r2SCAN predicts that Al1 Ir2 Ta1 [P4/mmm] has a unit cell volume (4 atoms) of 58.44 Å³. LDA gives Cs2 N2 S1 Zn3 [P6/mmm] a unit cell volume of 217.2 Å³, a number of atoms in the cell of 8 and a volume per atom of 27.15 Å³.